{"formula": "α-tin monoxide", "xc": "DFT (LDA)", "volume of the conventional unit cell [Å³]": 66.69, "number of atoms in the cell": 4}
{"formula": "hexagonal NaPd6Sn4", "sg": "P-6m2, no. 187", "xc": "DFT-r2SCAN", "volume of the conventional unit cell [Å³]": 210.1, "number of formula units Z": 1}
{"formula": "tetragonal Lu3Rh2Pt", "sg": "P4/mmm, no. 123", "xc": "DFT (LDA)", "volume of the conventional unit cell [Å³]": 108.4, "number of atoms in the cell": 6, "volume per atom [Å³]": 18.06}
{"formula": "monoclinic C8H4As2", "sg": "P2_1/c, no. 14", "xc": "rVV10", "volume of the conventional unit cell (28 atoms) [Å³]": 418.0, "volume per atom [Å³]": 14.93}
{"formula": "cubic Mg2ScAu", "sg": "F-43m, no. 216", "xc": "MACE-MPA-0 (machine-learned potential)", "volume of the unit cell [Å³]": 317.4, "number of formula units Z": 4, "volume per atom [Å³]": 19.84}
{"formula": "rhombohedral Ag2ZrTeO6", "sg": "R-3, no. 148", "xc": "DFT-HSE06", "unit cell volume (hexagonal axes, Z = 3) [Å³]": 368.1}
{"formula": "NaCl-type aluminum antimonide", "xc": "DFT-PBEsol", "unit cell volume (Z = 4) [Å³]": 184.4}
{"formula": "trigonal Hg4Zn2S3Se3", "sg": "P3m1, no. 156", "xc": "GAM", "volume of the unit cell [Å³]": 333.7, "number of formula units Z": 1}